DFT results

When rhombohedral ZnCuRhBa [R3m, #160] is calculated with DFT-r2SCAN, the shear modulus μ is 23.0 GPa, the E is 61.3 GPa, the transverse contraction ratio is 0.33, the calculated density is 6.79 g/cc, the modulus of hydrostatic compression is 59.1 GPa and the universal anisotropy index (5G_V/GR + KV/KR − 6) is 2.5.